Simulation summary

indium tin chloride (InSn2Cl5) (space group P21/c)
functional: DFT-r2SCAN
volume of the conventional unit cell: 934.7 Å³
number of atoms in the cell: 32

H16AsP3F4 (space group Cm)
functional: PBE+D3(BJ)
unit cell volume: 1122 Å³
number of formula units Z: 2
volume per atom: 23.38 Å³

manganese cobalt tin antimonide (Mn5Co10Sn2Sb3) (space group C2/m)
functional: DFT-r2SCAN
volume of the conventional unit cell: 529.2 Å³
number of formula units Z: 2

Na3ZrCl6F (space group P63mc)
functional: DFT-r2SCAN
unit-cell volume (Z = 2): 504.0 Å³